DFT results

Compound	Space group	Case	Method	Remark	Result
C15b Laves phase SnCu4Mg	-	(111) face, Sn termination above Cu and, on the other side, 3 Cu termination above Mg	DFT (r2SCAN)	-	average surface formation energy 1.41 J/m²; mean tensile surface stress τ (in-plane average) 1.5 N/m
BeBa2N2	I4/mmm	+0.75% [100] uniaxial strain	PBEsol+D3(BJ)	-	frequency of the lowest Γ-point optical mode (negative values denote imaginary frequencies) 57.46 cm⁻¹
YRbS2	P63/mmc	(10-10) plane strained biaxially by +2.25%	HSE06+BSE	-	binding energy of the first direct exciton 0.573 eV; E_opt (first bright exciton) 3.391 eV; n(589 nm) with excitonic effects 2.373
Fe2DyB2	I4/mmm	-	DFT (r2SCAN)	-	bare Drude plasma energy 3.60 eV; unscreened plasma energy (minimum over polarisation directions) 3.35 eV; lowest plasmon energy 15.58 eV; solar absorptance α_s (opaque) 47 %; luminous transmittance T_lum for a 10 nm thin film 25 %; hyperbolic window width 0.00 eV
V5Pt	Cmmm	-	DFT (r2SCAN)	-	DOS near E_F (about ±0.2 eV) 0.802 states/eV per atom; modulus of rigidity (Hill average) 76.75 GPa; aggregate Young's modulus Y (VRH) 206.2 GPa; Poisson's ratio (Voigt–Reuss–Hill average) 0.343; longitudinal sound speed in the polycrystalline material 5.897 km/s; isotropic aggregate V_S 2.880 km/s
K3LaCe2Se6	C2/m	-	r2SCAN+rVV10	-	theoretical min. direct gap 1.06 eV
Al2TaHf	Cmmm	-	DFT (PBEsol)	-	isotropic aggregate V_S 2.645 km/s; Debye temperature from elastic constants 340.0 K
Cu2BiLaO2Se2	P4mm	-	DFT (r2SCAN)	-	incompressibility 82 GPa
C16H40Br6Mg4O5	I-4	-	r2SCAN+rVV10 shifted to the HSE06 gap	-	long-wavelength limit of the optical refractive index n_∞ 1.59; ε_∞ 2.52; refractive index at 589 nm 1.60; zero-frequency electronic birefringence Δn(0) 0.001; birefringence Δn at 589 nm 0.002; V_d 52
H as an interstitial at the interface of WSi2(110) on Si(001)	-	1.12×10¹⁴ per cm²	DFT (r2SCAN)	an idealized interface; this method failed its lab check	E(impurity at interface) − E(impurity in bulk Si) -1.93 eV; interfacial segregation energy relative to bulk WSi2 -1.62 eV; site energy inside WSi2 with respect to that inside Si -0.31 eV; change in electron barrier height upon doping -0.03 eV
amorphous In50Sn50 oxide	-	-	DFT (r2SCAN)	a learned potential made the glass	ε(0) 16.025
Al2Se5	C2/m	-	r2SCAN+rVV10 shifted to the HSE06 gap	-	long-wavelength limit of the optical refractive index n_∞ 2.90; ε_∞ 8.40; refractive index at 589 nm 3.36; zero-frequency electronic birefringence Δn(0) 0.974; birefringence Δn at 589 nm 1.591; direct optical absorption onset E_onset at 1 μm⁻¹ 2.57 eV
Sc15YGe32	Cm	-	DFT (r2SCAN)	-	incompressibility 85 GPa
IrTlOCl4	C2/m	-	r2SCAN+rVV10	-	minimum iridium–oxygen bond distance d_min 1.85 Å; minimum iridium–chlorine bond distance d_min 2.34 Å; minimum thallium–chlorine bond distance d_min 3.11 Å
cubic In2O3	-	magnesium on the indium site complexed with titanium on the indium site (MgIn–TiIn)	hybrid DFT (HSE06)	the host may rearrange around Mg_In–Ti_In(+2); the host may rearrange around Mg_In(+1)	pair binding energy (Mg_In^{+1} + Ti_In^{+1} → (Mg_In-Ti_In)^{+2}, positive means attraction) -0.04 eV
CrPtCoO6	C2/c	-	r2SCAN+U	-	volume 10.1 Å3/atom
ordered MgSe1.5S0.5	Pm	-	PET-MAD-S 1.6 (machine-learned potential)	-	volume 23.5 Å3/atom
ZnNa2F5	Immm	-	DFT (r2SCAN)	-	volume 13.0 Å3/atom
Tl2SeBr6	I4/m	neutral selenium on the bromine site (SeBr) (site 1 of 2), 36-atom supercell	DFT (LDA)	-	total magnetic moment per cell 1 Bohr magnetons; largest atomic spin magnetic moment 0.698 Bohr magnetons
Zn2CrF6	P21/c	-	hybrid DFT (HSE06)	-	theoretical band gap 2.56 eV
interface between a-Tb0.7P0.3O1.1N0.47 and gallium nitride	-	-	DFT (r2SCAN)	a learned potential made the glass	insulator mass density ρ 6.589 g cm⁻³; ion-clamped dielectric constant of the insulator 3.850
ordered Cu3In0.5Ga0.5	Pmm2	-	DFT (r2SCAN)	-	incompressibility 136 GPa
Al2InP3	Cc	calculated at 300 K	DFT (r2SCAN)	-	cubic anharmonic force as a percentage of the harmonic force at classical thermal displacements 16; Γ_4ph as a percentage of Γ_total for heat-carrying phonons 6; wave-like tunneling share of κ_L in percent 0.00
GaMgSr3	Cmcm	-	DFT (r2SCAN)	-	bare Drude plasma energy 2.38 eV; lowest plasmon energy 9.53 eV; localised surface plasmon Q factor (−ε_1/ε_2) for 633 nm light 0.88; solar absorptance α_s (opaque) 36 %; luminous transmittance T_lum for a 10 nm thin film 43 %; hyperbolic window width 0.00 eV